First-principles data

crystal & space group & system & method & result \\
\hline
Ir$_4$Fe & I4/m & - & r2SCAN meta-GGA & d ln μ/d ln V of the magnetic moment μ 0.80; modulus of hydrostatic compression 318 GPa \\
AlZn$_2$CuSe$_4$ & I$\bar{4}$2m & Co$_\text{Zn}$ center & r²SCAN with HSE06 band edges & 0–0 transition energy for hole capture starting from charge state -1 1.95 eV; E$_{rel}$ (h⁺ capture at q = -1) 0.18 eV; average phonon energy for hole capture in charge state -1 27 meV; lower limit of the Huang-Rhys parameter for hole capture at q = -1 6.7; classical NMP hole-capture barrier (initial charge state -1) 4.30 eV; luminescence band maximum for radiative capture of a hole by the defect with charge -1 1.77 eV \\